Simulation summary

We ran r2SCAN+D3(BJ)-ATM on HfO4Sn in Cmmm, #65 and found that its unit cell volume is 147.6 Å³ and its number of atoms in the cell is 12.